Computed values

AlScSr2O5 in Ima2 by r2SCAN => elastic modulus c44 76.3 GPa, elastic modulus c55 54.5 GPa, elastic modulus c66 68.9 GPa
C32H32N2O2 in P-1 by r2SCAN+rVV10 => elastic modulus c44 8.5 GPa, elastic modulus c55 2.9 GPa, elastic modulus c66 18.5 GPa, elastic modulus c14 -2.3 GPa, elastic modulus c15 0.0 GPa, elastic modulus c16 2.0 GPa
HfTiPdAg in P4mm by r2SCAN => elastic modulus c11 183 GPa, elastic modulus c12 105 GPa, elastic modulus c13 105 GPa, elastic modulus c33 172 GPa, elastic modulus c44 90.1 GPa, elastic modulus c66 82.9 GPa
orthorhombic Sb2Se3 by r2SCAN+rVV10 => elastic modulus c44 5.5 GPa, elastic modulus c55 11.9 GPa, elastic modulus c66 9.3 GPa
Al3MnNb2 in P6_3/mmc by r2SCAN => elastic modulus c11 294 GPa, elastic modulus c12 68.3 GPa, elastic modulus c13 79.2 GPa, elastic modulus c33 285 GPa, elastic modulus c44 104 GPa
MoV2Hf in Immm by r2SCAN => elastic modulus c11 206 GPa, elastic modulus c12 68.5 GPa, elastic modulus c13 88.3 GPa, elastic modulus c22 221 GPa, elastic modulus c23 92.9 GPa, elastic modulus c33 223 GPa
AlZnRh2Ca2 in Ibam by r2SCAN => elastic modulus c11 87.8 GPa, elastic modulus c12 49.9 GPa, elastic modulus c13 48.9 GPa, elastic modulus c22 77.4 GPa, elastic modulus c23 51.6 GPa, elastic modulus c33 90.4 GPa
Sc2CrMn3 in C2 by r2SCAN => elastic modulus c46 11.0 GPa
BiGeTe3 in C2/m by r2SCAN+rVV10 => elastic modulus c46 3.9 GPa
C10H15N3O2 in P2/c by r2SCAN+rVV10 => elastic modulus c44 2.8 GPa, elastic modulus c55 12.6 GPa, elastic modulus c66 2.8 GPa, elastic modulus c15 -6.2 GPa, elastic modulus c25 -5.3 GPa, elastic modulus c35 -0.7 GPa
AgYCaTeSe2 in Cmcm by r2SCAN+rVV10 (remark: elastically unstable) => elastic modulus c44 -3.0 GPa, elastic modulus c55 22.6 GPa, elastic modulus c66 26.9 GPa
C20H16N4O16Pr2 in P-1 by r2SCAN+rVV10 => elastic modulus c24 -9.0 GPa, elastic modulus c25 2.2 GPa, elastic modulus c26 -2.3 GPa, elastic modulus c34 -10.9 GPa, elastic modulus c35 -3.6 GPa, elastic modulus c36 1.4 GPa
Y4ZrSi3 in P-31m by r2SCAN => elastic modulus c11 164 GPa, elastic modulus c12 51.9 GPa, elastic modulus c13 41.3 GPa, elastic modulus c33 136 GPa, elastic modulus c44 58.3 GPa, elastic modulus c15 4.5 GPa
Ge3Sb4O12 in I-43d by r2SCAN => elastic modulus c11 81.5 GPa, elastic modulus c12 13.9 GPa, elastic modulus c44 40.0 GPa
Al2Zn4Sr3 in C2/m by r2SCAN => elastic modulus c44 25.9 GPa, elastic modulus c55 17.6 GPa, elastic modulus c66 29.6 GPa, elastic modulus c15 4.2 GPa, elastic modulus c25 0.5 GPa, elastic modulus c35 -6.6 GPa
RhNiSr6 in C2/m by r2SCAN+rVV10 => elastic modulus c46 -0.3 GPa
Sc3RhO6 in R-3 by r2SCAN => elastic modulus c15 -0.5 GPa
ZnSr2P2 in Cmc2_1 by r2SCAN+rVV10 => elastic modulus c44 27.2 GPa, elastic modulus c55 43.0 GPa, elastic modulus c66 42.0 GPa
Al3Pt2MgCa2 in Cm by r2SCAN => elastic modulus c44 66.6 GPa, elastic modulus c55 29.3 GPa, elastic modulus c66 34.4 GPa, elastic modulus c15 -1.4 GPa, elastic modulus c25 0.9 GPa, elastic modulus c35 0.1 GPa
NH4InCl4 in I4_1/a by r2SCAN+rVV10 => elastic modulus c16 -3.7 GPa
PbLi3KO4 in P-1 by r2SCAN => elastic modulus c44 33.9 GPa, elastic modulus c55 41.8 GPa, elastic modulus c66 38.0 GPa, elastic modulus c14 10.7 GPa, elastic modulus c15 -4.1 GPa, elastic modulus c16 -7.4 GPa
Ti3O5F in P-1 by r2SCAN+U => elastic modulus c44 83.3 GPa, elastic modulus c55 94.6 GPa, elastic modulus c66 136 GPa, elastic modulus c14 3.1 GPa, elastic modulus c15 -47.2 GPa, elastic modulus c16 -11.8 GPa
TaTe2Br6 in P-1 by r2SCAN+rVV10 => elastic modulus c45 -1.7 GPa, elastic modulus c46 0.0 GPa, elastic modulus c56 1.2 GPa
TiTaV2O6 in P1 by r2SCAN+U => elastic modulus c11 260 GPa, elastic modulus c12 128 GPa, elastic modulus c13 145 GPa, elastic modulus c22 284 GPa, elastic modulus c23 150 GPa, elastic modulus c33 267 GPa